Calculated properties

Q: What does r2SCAN+rVV10 with HSE06 band edges give for monolayer palladium diselenide stacked on monolayer hafnium nitride bromide?
A: The electron barrier from the lower sheet into the upper is 0.330 eV.

Q: What does HSE06 give for the Co-Ni-Rh compound Co<sub>3</sub>Ni<sub>12</sub>Rh (P4/mmm)?
A: The calculated band gap is 0.00 eV.

Task: estimate the r2SCAN+rVV10 result for melt-quenched amorphous Al-Hf-O (cation ratio Al:Hf = 51:49) (remark: a learned potential made the glass).
Answer: density 6.79 g/cm³

Q: What does r²SCAN give for Li3AuHg2In3 (P-62m)?
A: The electrons per atom (filled shells, Au 5d) is 9.6, the band centre from the Fermi level (filled shells, Au 5d) is -5.06 eV, the electrons per atom (filled shells, Hg 5d) is 9.9, the band centre from the Fermi level (filled shells, Hg 5d) is -7.80 eV, the electrons per atom (filled shells, In 5s) is 1.4 and the band centre from the Fermi level (filled shells, In 5s) is -5.49 eV.

Q: What does r2SCAN+SOC give for a neutral Zr vacancy (next to 4 N and 2 O) in Zr5N5O2 (C2/m) (36-atom cell) (remark: doubtful: the average over energy may be far from the value at the Fermi level itself, and can even change the other way)?
A: The density of states within about 0.4 eV of the Fermi level is 0.146 states/eV per atom.

Task: estimate the r²SCAN result for the indium gallium arsenide InGa<sub>5</sub>As<sub>6</sub> (P3m1).
Answer: lowest optical phonon at the zone centre (negative if imaginary) 36.08 cm⁻¹

Q: What does r2SCAN+rVV10 with HSE06 band edges give for tantalum nitride (10-10) [P-6m2]/Fe<sub>3</sub>Al<sub>2</sub>Si<sub>3</sub> (001) (remark: this method failed a lab check: a barrier's change between two metals on one substrate)?
A: The electron barrier is 0.87 eV and the hole barrier is 0.13 eV.

Task: estimate the r²SCAN result for the Nb-Cu compound Nb<sub>5</sub>Cu (Cmmm).
Answer: nearest neighbours (Nb–Nb) 2.74 Å and nearest neighbours (Nb–Cu) 2.78 Å

Q: What does r2SCAN with HSE06 band edges give for C replacing N in Ca<sub>2</sub>NF (Fd-3m) (remark: further charges may be stable)?
A: The emission width at 300 K (hole capture at charge -1) is 0.53 eV.

Q: What does r²SCAN give for Zr2TiNb (P4/mmm) (remark: The state that began with all its spins parallel has moments of quite other sizes, and lies 71 meV per spin above this order in r2SCAN, which is far less than in the model. So its spins don't follow the model, and none of these values can be relied on)?
A: The mean field temperature is 968 K, the magnon bandwidth is 279 meV and the fastest magnon speed is 65 km/s.

Q: What does r²SCAN give for InAlN2 (Pna21)?
A: The volume is 12.7 Å³/atom.

Task: estimate the r²SCAN result for YIr2Al2 (P4/nmm).
Answer: reflectance (450 nm) 58 %, reflectance (550 nm) 51 %, reflectance (633 nm) 55 % and reflectance (650 nm) 55 %

Q: What does r2SCAN+rVV10 give for the lithium thallium protactinium sulfide LiTl<sub>2</sub>PaS<sub>4</sub> (P2/m)?
A: The electron effective mass is 2.30 m_e.

Task: estimate the r2SCAN with spin–orbit coupling result for electrons in RuSe2 (Pa-3) (remark: The undoped crystal's own electrons and holes change the coefficient by 10 μV/K or more up to 10¹⁸ per cm³ at 600 K and up to 10¹⁹ at 900 K, and the second set's often at heavier doping and lower temperature too. Those values hang on the gap, and on giving electrons and holes the same relaxation time. r2SCAN usually makes a gap too narrow. HSE06 gives these bands a gap of 1.24 eV).
Answer: Seebeck coefficient at 300 K (doping 1e+18 per cm³) -348 μV/K, Seebeck coefficient at 300 K (doping 1e+19 per cm³) -164 μV/K and Seebeck coefficient at 300 K (doping 1e+20 per cm³) -48 μV/K

Q: What does r²SCAN give for the yttrium iridium copper germanide Y<sub>2</sub>Ir<sub>3</sub>CuGe<sub>4</sub> (P-4m2)?
A: The colour CIELAB (L*) is 75, the colour CIELAB (a*) is 5, the colour CIELAB (b*) is 11 and the colour CIELAB (C*) is 12.

Task: estimate the r²SCAN result for a neutral vacant Cl site in thallium manganese vanadium chloride TlMnVCl<sub>6</sub> (P312) (cell size N<sub>atoms</sub> = 27).
Answer: density of states within about 0.4 eV of the Fermi level 0.206 states/eV per atom, spin polarisation near the Fermi level 100 %, net spin moment of the cell 22 μB and largest spin moment on one atom 4.540 μB

Q: What does r²SCAN give for the Ba-Cu-Sn compound BaCu<sub>4</sub>Sn<sub>2</sub> (I4/mcm)?
A: The electrons per atom (filled shells, Sn 5p) is 3.6 and the band centre from the Fermi level (filled shells, Sn 5p) is -2.81 eV.

Task: estimate the r2SCAN+U result for the actinium silver nickel oxide Ac<sub>2</sub>AgNiO<sub>6</sub> (P2<sub>1</sub>/c).
Answer: volume 13.1 Å³/atom

Q: What does r2SCAN+rVV10 give for NdHg (100) deposited on monoclinic gallium oxide (100) (remark: this method failed a lab check: work of separation)?
A: The work of separation is 2.06 J/m².

Q: What does r²SCAN give for Ba2Pd4GaSn (P-3m1)?
A: The absorption of a small sphere in water (400 to 700 nm) is 31 μm²/μm³ and the absorption of a small sphere in water (700 to 1350 nm) is 6.2 μm²/μm³.

Task: estimate the HSE06 result for Cu<sub>3</sub>GeCl<sub>2</sub>F<sub>6</sub> (C2/m).
Answer: calculated gap of one spin 3.48 eV

Q: What does r2SCAN+rVV10 give for ZnRb<sub>2</sub>GeSe<sub>4</sub> (I-42m) (600 K)?
A: The lattice thermal conductivity (a) is 0.60 W/(m K), the lattice thermal conductivity (b) is 0.60 W/(m K) and the lattice thermal conductivity (c) is 1.7 W/(m K).

Task: estimate the r2SCAN+rVV10 result for Li2AgPuBr8 (P-1).
Answer: calculated band gap 0.23 eV

Task: estimate the r²SCAN result for Ba8RhAu4 (R-3m).
Answer: plasma frequency 2.11 eV, rms Fermi velocity 3.23 ×10⁵ m/s, resistivity times mean free path 39.4 ×10⁻¹⁶ Ω m², lowest plasma frequency 1.95 eV, highest plasma frequency 2.40 eV and resistivity times mean free path along best axis 31.9 ×10⁻¹⁶ Ω m²